1. Ni5Ga2Si in I4/mmm: DFT-r2SCAN unscreened plasma frequency 4.04 eV, Fermi-surface rms average of v$_{F}$ 4.18 ×10⁵ m/s, product of resistivity and mean free path 13.3 ×10⁻¹⁶ Ω m², lowest Drude plasma frequency 3.87 eV, ω$_{p}$,max 4.37 eV, ρ$_{0λ}$ along the best axis 12.8 ×10⁻¹⁶ Ω m²
2. Tl2NiI6 in C2/m: DFT-r2SCAN T$_{C}$ 77 K, MFA critical temperature T$_{c}$ 96 K, Weiss constant θ 96 K, bandwidth of the spin-wave dispersion 196 meV